First-principles data

[r2SCAN+rVV10] Cs2Li2HfPo4 (C222): conduction-band effective mass = 1.00 m_0
[r2SCAN] Ba2SnTe3 (C2/c) (remark: doubtful): conduction-band effective mass = 0.31 m_0
[r2SCAN+rVV10] Rb6AlAs3 (P21/m): conduction-band effective mass = 0.24 m_0
[HSE06] LiScTe2 (P-3m1): conduction-band effective mass = 0.53 m_0
[r2SCAN+rVV10] CsMg4SbP2 (P4/mmm): conduction-band effective mass = 0.36 m_0
[LDA+U] NiHgF6 (R-3) (remark: doubtful): conduction-band effective mass = 2.25 m_0
[r2SCAN+rVV10] SrYCuTeSe2 (Cmcm): conduction-band effective mass = 0.66 m_0
[r2SCAN] EuGe(BO3)2 (R-3): conduction-band effective mass = 0.81 m_0
[r2SCAN] In2Al5Sb7 (I-4m2) (remark: doubtful): conduction-band effective mass = 0.17 m_0
[r2SCAN+rVV10] KTl4Cl5 (Immm): conduction-band effective mass = 0.56 m_0
[r2SCAN+D3(BJ)-ATM] Li10Zn4O9 (P42/nmc), +1.5% biaxial strain in the (001) plane: conduction-band effective mass = 0.52 m_0
[r2SCAN+rVV10] KSrGeCl5 (C2/c): conduction-band effective mass = 1.90 m_0